First-principles data

Formula  Symmetry  System  Functional  Remark  Binding energy (Mg_Hf¹⁺ + Y_Hf⁰ → (Mg_Hf–Y_Hf)¹⁺, energy released on pairing) [eV]
ordered Hf₀.₅Zr₀.₅O₂  Pc, No. 7  Mg–Y complex (Mg_Hf–Y_Hf), an ordered alloy  HSE06  the host may rearrange around Mg_Hf–Y_Hf(+1); Mg_Hf–Y_Hf can rearrange into a lower defect; the host may rearrange around Mg_Hf(+1); a lower state of Mg_Hf(+1) may be missing  1.08